Y₆SiTe₃S₂(100) (C2/m, monoclinic), t_film = 10.0 Å | hybrid DFT (HSE06) | calculated energy band gap 0.00 eV
SrMg₅Ag₂ (Immm, orthorhombic) | DFT (r2SCAN) | stiffness coefficient c11 46.6 GPa | stiffness coefficient c12 31.7 GPa | stiffness coefficient c13 35.5 GPa | stiffness coefficient c22 72.5 GPa | stiffness coefficient c23 24.1 GPa | stiffness coefficient c33 60.5 GPa
zinc oxide, pair made of a substitutional S impurity at the O site and a substitutional Cu impurity at the Zn site (SO–CuZn) | PBE0 (remark: Cu_Zn–S_O can rearrange into a lower defect) | trap level Et − Ev (2+/+) 0.77 eV | trap level Et − Ev (+/0) 0.86 eV
Hf₁₁Co₄Al₉ (Cmmm, orthorhombic) | DFT (r2SCAN) | Hf 5d electron count per atom (filled states) 3.2 | mean energy of the filled hafnium 5d states measured from the Fermi level -2.41 eV | Co 3d electron count per atom (filled states) 7.8 | mean energy of the filled cobalt 3d states measured from the Fermi level -2.38 eV | Al 3p electron count per atom (filled states) 2.3 | mean energy of the filled aluminum 3p states measured from the Fermi level -3.13 eV